{"compound": "monoclinic ScWN3", "space_group": "P2_1/m, monoclinic", "method": "r2SCAN", "volume [Å³/atom]": 14.0}
{"compound": "NiFeS2", "space_group": "P-4m2", "method": "rVV10", "density of states within about 0.4 eV of the Fermi level [states/eV per atom]": 0.752, "shear modulus (Hill average) [GPa]": 23.11, "Young's modulus (Hill average) [GPa]": 58.09, "highest zone-centre vibration of the computed cell [cm⁻¹]": 337.8, "largest spin moment on one atom [μB]": 2.027, "Poisson's ratio (Hill average)": 0.257}
{"compound": "Sc3RhGaAl2Sn2", "space_group": "Amm2", "method": "r2SCAN", "elastic constant (C11) [GPa]": 179, "elastic constant (C12) [GPa]": 60.3, "elastic constant (C13) [GPa]": 60.0, "elastic constant (C22) [GPa]": 158, "elastic constant (C23) [GPa]": 53.5, "elastic constant (C33) [GPa]": 155}
{"compound": "monoclinic Ba2InF8", "space_group": "C2/m, monoclinic", "method": "r2SCAN", "other spins edge below the valence band top [eV]": 0.01, "other spins edge above the conduction band bottom [eV]": 5.44}
{"compound": "triclinic Te2O3F2", "space_group": "P-1, triclinic", "system": "at 300 K", "method": "r²SCAN+rVV10", "cubic forces at classical thermal displacements percent of harmonic": 14, "four phonon percent of heat carrying phonons scattering": 6, "tunnelling percent of conductivity": 9}
{"compound": "MgSiF6", "space_group": "R-3", "system": "holes", "method": "HSE06 + spin-orbit coupling", "remark": "The holes are so heavy that they may hop rather than move in bands, which the calculation assumes", "Seebeck coefficient at 600 K (doping 1e+18 per cm³) [μV/K]": 912, "Seebeck coefficient at 600 K (doping 1e+19 per cm³) [μV/K]": 713, "Seebeck coefficient at 600 K (doping 1e+20 per cm³) [μV/K]": 515, "Seebeck coefficient at 600 K (doping 1e+21 per cm³) [μV/K]": 316}
{"compound": "trigonal CaZn2N2", "space_group": "P-3m1, trigonal", "method": "ensemble Monte Carlo (on r²SCAN's valleys corrected by HSE06)", "fall of the electrons' velocity between the field of its maximum and twice that field [%]": 42, "maximum drift velocity of electrons [10⁷ cm/s]": 2.67, "field at which electrons reach 90% of their maximum velocity [kV/cm]": 110, "electron mobility along the field by Monte Carlo [cm²/(V s)]": 790, "field at the electrons' peak velocity [kV/cm]": 150, "mean energy of electrons at 300 kV/cm [eV]": 1.235}
{"compound": "Au2P3", "space_group": "C2/m", "system": "(010) surface, ending in half a plane of Au over 2 P", "method": "r2SCAN", "outer atoms move out from slab middle (Au) [Å]": -0.70}